Task: estimate the r²SCAN+rVV10 result for Br4 Li1 Sb1 in P2/m.
Answer: principal EFG component V_zz at the Li site 0.069 ×10²¹ V/m², EFG asymmetry parameter η at the Li site 0.24, size of the Li NMR quadrupolar coupling C_Q 0.067 MHz, frequency of the uppermost Li NQR line 0.034 MHz, principal EFG component V_zz at the Sb site -10.6 ×10²¹ V/m² and EFG asymmetry parameter η at the Sb site 0.15

Task: estimate the r2SCAN meta-GGA result for F4 Fr2 Sr1 in I4/mmm.
Answer: principal EFG component V_zz at the Fr site -10.5 ×10²¹ V/m², EFG asymmetry parameter η at the Fr site 0.00, principal EFG component V_zz at the Sr site -0.095 ×10²¹ V/m², EFG asymmetry parameter η at the Sr site 0.00, size of the Sr NMR quadrupolar coupling C_Q 0.699 MHz and frequency of the uppermost Sr NQR line 0.117 MHz

Task: estimate the r2SCAN meta-GGA result for HgZnGeS4 in I-4.
Answer: principal EFG component V_zz at the Zn site 2.31 ×10²¹ V/m², EFG asymmetry parameter η at the Zn site 0.00, size of the Zn NMR quadrupolar coupling C_Q 6.81 MHz, frequency of the uppermost Zn NQR line 2.04 MHz, principal EFG component V_zz at the Ge site 0.54 ×10²¹ V/m² and EFG asymmetry parameter η at the Ge site 0.00

Q: What does r2SCAN meta-GGA give for Cu2 Ni1 Pd1 in P4/mmm?
A: The principal EFG component V_zz at the Ni site is -7.11 ×10²¹ V/m², the EFG asymmetry parameter η at the Ni site is 0.02, the size of the Ni NMR quadrupolar coupling C_Q is 27.8 MHz, the frequency of the uppermost Ni NQR line is 13.9 MHz, the principal EFG component V_zz at the Pd site is -3.05 ×10²¹ V/m² and the EFG asymmetry parameter η at the Pd site is 0.20.

Q: What does r2SCAN meta-GGA give for ScRh4Sn6 in I-42m?
A: The principal EFG component V_zz at the Sc site is 2.45 ×10²¹ V/m², the EFG asymmetry parameter η at the Sc site is 0.00, the size of the Sc NMR quadrupolar coupling C_Q is 13.1 MHz, the frequency of the uppermost Sc NQR line is 2.80 MHz, the principal EFG component V_zz at the Rh site is -3.57 ×10²¹ V/m² and the EFG asymmetry parameter η at the Rh site is 0.59.

Task: estimate the r²SCAN+rVV10 result for Li2SnGeSe4 in Cm.
Answer: principal EFG component V_zz at the Li site 0.15 ×10²¹ V/m², EFG asymmetry parameter η at the Li site 0.16, size of the Li NMR quadrupolar coupling C_Q 0.145 MHz, frequency of the uppermost Li NQR line 0.073 MHz, principal EFG component V_zz at the Sn site -9.27 ×10²¹ V/m² and EFG asymmetry parameter η at the Sn site 0.36

Task: estimate the r2SCAN meta-GGA result for La1 Mg1 Y1 in Cmcm.
Answer: principal EFG component V_zz at the Mg site -0.12 ×10²¹ V/m², EFG asymmetry parameter η at the Mg site 0.14, size of the Mg NMR quadrupolar coupling C_Q 0.565 MHz and frequency of the uppermost Mg NQR line 0.169 MHz

Task: estimate the r²SCAN+rVV10 result for Al2 I8 K1 Tl1 in R-3.
Answer: principal EFG component V_zz at the Al site -0.39 ×10²¹ V/m², EFG asymmetry parameter η at the Al site 0.00, size of the Al NMR quadrupolar coupling C_Q 1.37 MHz and frequency of the uppermost Al NQR line 0.410 MHz